First-principles data

DyY [P-6m2, hexagonal]; MACE-MPA-0 (machine-learned potential); unit cell volume 64.18 Å³; number of formula units Z 1
cubic molybdenum trioxide; LDA; unit cell volume 52.59 Å³; number of formula units Z 1
B$_2$Ga$_2$In$_3$P$_7$ [R3m, rhombohedral]; HSE06; unit cell volume (hexagonal axes) 840.0 Å³; number of formula units Z 3
HfNb$_2$O$_8$Zr [Pm, monoclinic]; PBE; unit cell volume 135.9 Å³; number of formula units Z 1
Ba$_2$CoO$_5$Y [P2$_1$, monoclinic]; r2SCAN+U; unit cell volume 295.6 Å³; number of atoms in the cell 18; volume per atom 16.42 Å³
NiSeO4 [Cmcm]; r2SCAN+U+rVV10; unit cell volume (Z = 4) 275.3 Å³
N$_4$NbZr$_4$ [I4/m, tetragonal]; MACE-MPA-0 (machine-learned potential); unit cell volume (18 atoms) 236.1 Å³; volume per atom 13.12 Å³
massicot (lead(II) oxide); optB86b-vdW; unit cell volume 156.2 Å³; number of atoms in the cell 8; volume per atom 19.53 Å³
Pd2TiO4 [P2/m]; HSE06; unit cell volume (28 atoms) 320.0 Å³
rocksalt chromium nitride; r2SCAN (remark: not the ground state); unit cell volume (Z = 4) 73.65 Å³
Ge$_3$NiP$_4$ [P-43m, cubic]; r2SCAN; unit cell volume 151.0 Å³; number of atoms in the cell 8
C$_4$NbTa$_3$ [Pm-3m, cubic]; PET-OMAD-S (machine-learned potential); unit cell volume 87.68 Å³; number of formula units Z 1; volume per atom 10.96 Å³
PbS$_4$TeZn$_4$ [R3m, rhombohedral]; LDA; unit cell volume (hexagonal axes) 676.1 Å³; number of atoms in the cell 30
Ga2AlAsTe3 [Cm]; LDA; unit cell volume 385.7 Å³; number of atoms in the cell 14
ordered Hf$_{0.4}$Zr$_{0.4}$Ti$_{0.2}$N [R-3m, rhombohedral]; PBEsol; unit cell volume (hexagonal axes) 334.6 Å³; number of atoms in the cell 30
As$_4$Sc$_3$Y [Cmmm, orthorhombic]; r2SCAN; unit cell volume 346.3 Å³; number of atoms in the cell 16
Al$_3$CoNi [Imm2, orthorhombic]; r2SCAN; unit cell volume (Z = 2) 128.8 Å³; volume per atom 12.88 Å³
C$_5$H$_4$N$_2$O$_2$ [P2$_1$/m, monoclinic]; MACE-MPA-0+D3(BJ) (machine-learned potential); unit cell volume 266.9 Å³; number of atoms in the cell 26; volume per atom 10.26 Å³
Al$_3$Ca$_3$NiSi$_2$ [P-62m, hexagonal]; r2SCAN+rVV10; unit cell volume 174.3 Å³; number of formula units Z 1; volume per atom 19.36 Å³
barium pernitride [I4/mmm, tetragonal]; r2SCAN+rVV10; unit cell volume (Z = 2) 108.6 Å³
Al3BN4 [P-43m]; r2SCAN+D4; unit cell volume (8 atoms) 73.25 Å³
dhcp gold; PBEsol; unit cell volume 68.10 Å³; number of atoms in the cell 4
Co$_2$Ta$_3$Ti [Fmm2, orthorhombic]; LDA; unit cell volume 347.4 Å³; number of formula units Z 4; volume per atom 14.48 Å³
SrAu4Sn [F-43m]; r2SCAN; unit cell volume (Z = 4) 516.1 Å³